Simulation summary

| Crystal | Symmetry | Case | Theory | Remark | Result |
|---|---|---|---|---|---|
| phosphorene monolayer/CuZn(110) interface | - | - | r2SCAN+rVV10 | - | Wad (unrelaxed) 1.014 J/m^2; interfacial spacing 2.505 Å; work function Φ of the contact 4.702 eV; change in E_vac after adding the 2D layer 0.001 eV |
| orthorhombic Sc3Ni4Sn2Si2 | Immm | - | r2SCAN | - | ⟨ε2^inter⟩ (800–2500 nm) 23 |
| AlZn3GaSe6 | R3m | - | PET-OMAD-S+D3(BJ) (machine-learned potential) | - | lowest Γ-point phonon frequency excluding acoustic modes (imaginary reported as negative) 26.27 cm⁻¹ |
| tetragonal Sr4YS5 | I4/m | - | r2SCAN+rVV10 | - | E_f -2.42 eV/atom |
| Zr2TaS6 | - | neutral Zr vacancy in a sheet, 27-atom cell | PBEsol | doubtful | density of states within about 0.4 eV of the Fermi energy 0.340 states/eV per atom |
| Mg11Ag4Zn9 | Cmmm | - | r2SCAN | - | mean atomic volume 17.6 A^3/atom |
| monoclinic ordered Ge0.4375Si0.5625 | Pm | V_Si, on the 1a site, fractional coordinates 0.13, 0, 0.12 | r2SCAN with HSE06 band edges | - | full width at half maximum of the emission band at 300 K for hole capture at charge -2 0.20 eV |
| ZrIrCuIn | F-43m | - | r2SCAN | - | stiffness matrix element C44 71.90 GPa; νH 0.379; longitudinal sound speed in the polycrystalline material 4.450 km s⁻¹; aggregate shear-wave velocity VS 1.963 km s⁻¹; θD^el 256.7 K |